Calculated properties

Ag2RhSr8 (space group C2/m) / r²SCAN+rVV10 / unit cell volume 950.4 Å³ / number of formula units Z 2
IrSiTe (space group P2_1/c) / PET-OMat-S+D3(BJ) (machine-learned potential) / unit cell volume 229.5 Å³ / number of atoms in the cell 12 / volume per atom 19.13 Å³
Pt2VSe4Te2 (space group C2/m) / rVV10 / unit cell volume 428.0 Å³ / number of formula units Z 2
BiCdO2Br (space group I4mm) / HSE06+D3 / unit cell volume 182.4 Å³ / number of atoms in the cell 10
AlNbTiC (space group P-3m1) / r²SCAN+SOC / unit cell volume (8 atoms) 113.8 Å³ / volume per atom 14.22 Å³
WCeSr2S6 (space group P4/mmm) / SevenNet-0 (machine-learned potential) / unit cell volume 256.8 Å³ / number of atoms in the cell 10
CsCl-type MgY / PET-OMAD-S (machine-learned potential) / unit cell volume (Z = 1) 53.06 Å³
Sc4Zr2SiS5 (space group C2/m) / r2SCAN / unit cell volume (24 atoms) 438.7 Å³
GaPd2Mg (space group P6_3/mmc) / r2SCAN / unit cell volume 132.3 Å³ / number of formula units Z 2
ZnNi6B2 (space group Immm) / r2SCAN / unit cell volume 343.1 Å³ / number of atoms in the cell 36
Y2GaSi2 (space group Immm) / r2SCAN / unit cell volume 204.8 Å³ / number of formula units Z 2
Al2GaCuLa (space group Imm2) / r2SCAN / unit cell volume 193.8 Å³ / number of formula units Z 2